First-principles data

optB86b-vdW predicts that I7 Sc6 Ta1 Te7 (R32) has a sliding energy barrier of 0.20 meV/Å^2 and an interlayer slip barrier (harder-to-shear interface if there are two) of 0.60 meV/Å^2.
DFT-r2SCAN gives Gd1 Te6 Th1 (Amm2) a sliding energy barrier of 2.04 meV/Å^2 and an interlayer slip barrier (harder-to-shear interface if there are two) of 2.04 meV/Å^2.
r²SCAN+U+rVV10 gives MnNbCl6 (P-31c) a sliding energy barrier of 1.38 meV/Å^2.
r²SCAN+D4 gives Hf1 Ta2 Te6 (C2/m) a sliding energy barrier of 2.53 meV/Å^2 and an interlayer slip barrier (harder-to-shear interface if there are two) of 2.53 meV/Å^2.
r²SCAN+rVV10 gives titanium ditelluride (TiTe2) (R-3m) a sliding energy barrier of 3.33 meV/Å^2 and an interlayer slip barrier (harder-to-shear interface if there are two) of 3.33 meV/Å^2.
r²SCAN+rVV10 gives Ta2Se (P4/nmm) a sliding energy barrier of 7.87 meV/Å^2 and an interlayer slip barrier (harder-to-shear interface if there are two) of 7.87 meV/Å^2.
r²SCAN+rVV10 gives O3 Sn1 Ti1 (P6322) a sliding energy barrier of 4.02 meV/Å^2 and an interlayer slip barrier (harder-to-shear interface if there are two) of 4.02 meV/Å^2.
r²SCAN+rVV10 predicts that Ag1 Al1 P2 S6 (P21) has a sliding energy barrier of 1.66 meV/Å^2.
r²SCAN+rVV10 predicts that manganese bismuth telluride (Bi2MnTe4) (R-3m) has a sliding energy barrier of 2.33 meV/Å^2.
r²SCAN+rVV10 predicts that S1 Se1 Ta1 (P3m1) has a sliding energy barrier of 2.35 meV/Å^2 and an interlayer slip barrier (harder-to-shear interface if there are two) of 2.35 meV/Å^2.
r²SCAN+rVV10 gives GaAsSe3 (P3m1) a sliding energy barrier of 1.40 meV/Å^2 and an interlayer slip barrier (harder-to-shear interface if there are two) of 1.71 meV/Å^2.